Calculated properties

r2SCAN predicts that AgBa2F6 [No. 64] has a cell volume per atom of 16.3 Å³ per atom. r²SCAN + SOC gives Bi4MgO28P8 [No. 1] a r2SCAN-calculated gap including spin-orbit effects of 0.47 eV. PBEsol predicts that Pb3Se3SnTe [No. 160] (-1% (0001) biaxial strain) has a lowest zone-centre optic mode frequency (negative when imaginary) of 39.36 1/cm. MS0 predicts that the (11-20) CaSn2 surface [No. 166] (film thickness 11.1 Å) has a near-Fermi-level density of states (DOS, window half-width ≈ 0.2 eV) of 0.667 states/eV per atom. r²SCAN+rVV10 gives Ir2Pd2S5 [No. 1] a maximum local magnetic moment of 0.34 μB, a μ_0M_s of 0.00 T, an abs(P(EF)) of 0.00 % and an energy gain of the FM state over the most stable alternative spin configuration of -4 meV per magnetic atom. r2SCAN predicts that AuCoSn4 [No. 123] has an EFG asymmetry (Co) of 0.00, a zz component of the Sn electric-field-gradient tensor in its principal axis system of -11.0 ×10²¹ V/m² and an EFG asymmetry (Sn) of 0.84. MACE-MPA-0 (machine-learned potential) gives orthorhombic IrV a heat of formation of -0.51 eV/atom. r²SCAN+U predicts that F8Na2NiPb [No. 65] has a nearest-neighbour Ni–F distance of 1.89 Å, a nearest-neighbour Pb–F distance of 2.06 Å and a nearest-neighbour Na–F distance of 2.19 Å. r²SCAN + SOC predicts that electrons in the conduction band of In4N12P6S [No. 8] (remark: The undoped crystal's own electrons and holes change the coefficient by 10 μV/K or more up to 10¹⁹ per cm³ at 900 K, and the second set's often at heavier doping and lower temperature too. Those values hang on the gap, and on giving electrons and holes the same relaxation time. r2SCAN usually makes a gap too narrow. HSE06 gives these bands a gap of 1.52 eV) has a maximum S²σ/τ at 300 K of 6.4 ×10¹⁰ W/(m K² s), a maximum S²σ/τ at 600 K of 14 ×10¹⁰ W/(m K² s) and a maximum S²σ/τ at 900 K of 17 ×10¹⁰ W/(m K² s). r2SCAN predicts that a neutral Hg vacancy (site 1 of 4) in Hg7STe6 [I-4m2] (28-atom cell) has a mean outward relaxation of the nearest neighbours around the defect of -0.298 Å and a max. displacement of host atoms of 0.314 Å. PBEsol gives CaAuAs [P63mc] a heat of formation of -0.89 eV/atom. r2SCAN gives Pd(BF4)F [P4/n] an E_above_hull of 0.0 meV per atom, a cohesive energy per atom of 4.42 eV/atom and a crystallographic density Dx of 4.02 g/cm^3. r²SCAN+U predicts that Sm3Ti3O8Se2 [P21/m] (remark: 4f levels left out) has an E_above_hull of 0.0 meV per atom, a crystallographic density Dx of 6.12 g/cm^3 and a net magnetisation without the 4f contribution of 0.00 μB per formula unit. r²SCAN+rVV10 gives BaI8Sn3 [No. 166] a nearest-neighbour Sn–I distance of 3.19 Å and a nearest-neighbour Ba–I distance of 3.39 Å. r²SCAN + SOC gives holes in AgBaFS [No. 129] a thermoelectric power (TEP) at 900 K with doping of 1e+18 per cubic centimetre of 728 uV/K, a thermoelectric power (TEP) at 900 K with doping of 1e+19 per cubic centimetre of 530 uV/K, a thermoelectric power (TEP) at 900 K with doping of 1e+20 per cubic centimetre of 331 uV/K and a thermoelectric power (TEP) at 900 K with doping of 1e+21 per cubic centimetre of 136 uV/K. r²SCAN+rVV10 predicts that AuBr2Cl4Cs2Cu [No. 139] has a Cu quadrupolar coupling constant CQ (absolute value) of 27.4 MHz, a highest Cu NQR frequency of 13.7 MHz, a zz component of the Br electric-field-gradient tensor in its principal axis system of 28.0 ×10²¹ V/m², an EFG asymmetry (Br) of 0.00, a Br quadrupolar coupling constant CQ (absolute value) of 209 MHz and a highest Br NQR frequency of 105 MHz. r²SCAN+rVV10 with HSE06 band edges predicts that the interface between Tl(0001) and SnO2(110) (rutile structure) has a φBn of -0.46 eV. r²SCAN+rVV10 gives t-ZrO2(001)/Cd2GeAs4(001) an interface separation energy of 0.634 J m-2, a shortest interfacial contact distance of 2.32 Å and an interfacial dipole of 0.346 eV. r²SCAN+rVV10 and r²SCAN gives ordered Mg0.5Zn0.5Se [No. 8] (remark: signs depend on the cell's orientation) a d11 of 2.7 pC/N, a d12 of -0.7 pC/N, a d13 of -1.9 pC/N, a d15 of 1.9 pC/N, a d24 of -5.9 pC/N and a d26 of -1.9 pC/N. PET-OMat-S (machine-learned potential) gives Ni2Pd [No. 164] a heat of formation of 0.07 eV/atom. r²SCAN + SOC gives AlFeHfIr [No. 216] (remark: The undoped crystal's own electrons and holes change the coefficient by 10 μV/K or more up to 10¹⁹ per cm³ at 600 K and up to 10²⁰ at 900 K, and the second set's often at heavier doping and lower temperature too. Those values hang on the gap, and on giving electrons and holes the same relaxation time. HSE06 gives these bands a gap of 1.40 eV) a Seebeck coefficient α at 300 K without doping of 132 uV/K, a Seebeck coefficient α at 600 K without doping of 66 uV/K and a Seebeck coefficient α at 900 K without doping of 50 uV/K. r2SCAN gives Ba3La2O9Y2 [No. 146] a heat of formation of -3.45 eV/atom. PBEsol predicts that HfTa3Zr4 [Cmmm] has a calculated band gap of 0.00 eV. DD-RSH-CAM predicts that AgF8ScSr2 [No. 139] has a calculated direct gap Eg,dir of 8.902 eV. r2SCAN predicts that Pt3Tc [No. 139] has a real permittivity ε′ at 633 nm of -26 and an imaginary part of the dielectric function at 633 nm of 39. RPBE gives the (101) CuO4Rh2 surface [No. 141] (remark: on (101), next to Rh) a DFT-RPBE H2 dissociation barrier relative to the adsorbed molecule of 0.25 eV, a RPBE energy of the H2 dissociation transition state relative to the gas-phase molecule and clean surface of -0.40 eV and an E_ads(dissociated H2, adjacent fragments, RPBE) of -0.54 eV. r2SCAN predicts that Hg4SSeTe2 [No. 156] has a cell volume per atom of 31.6 Å³ per atom. r2SCAN gives CdCs4Ge2Zn [No. 12] (+3% (001) biaxial strain) an average electron effective mass of 0.53 m₀. r²SCAN+rVV10 predicts that Fr2SiP2 [Ibam] has an E_above_hull of 0.0 meV per atom, a crystallographic density Dx of 5.25 g/cm^3 and a formation energy with SOC of -0.588 eV/atom. r2SCAN gives ordered MgTe0.5S0.5 [No. 156] (remark: signs depend on the cell's orientation) a second harmonic generation (SHG) coefficient d31 of 1.69 pm/V, a second harmonic generation (SHG) coefficient d33 of -1.63 pm/V and a second harmonic generation (SHG) coefficient d22 of -0.79 pm/V. r²SCAN+rVV10 with HSE06 band edges gives Ag2ZnSiS4(010) covered by AgScO2(01-12) a valence band offset Ev(AgScO2) − Ev(Ag2ZnSiS4) of -0.48 eV and a conduction band offset Ec(AgScO2) − Ec(Ag2ZnSiS4) of 0.06 eV. r2SCAN gives Hf2O5Sr [No. 4] a cell volume per atom of 13.8 Å³ per atom.